We ran r2SCAN+rVV10 on Bi₂Ba₃Te₂S₄ (space group R-3m) and found that its S_vib(50 K) is 85 J/(mol K), its S_vib(100 K) is 205 J/(mol K), its S_vib(200 K) is 368 J/(mol K), its S_vib(298 K) is 473 J/(mol K), its S_vib(600 K) is 662 J/(mol K) and its S_vib(1000 K) is 801 J/(mol K).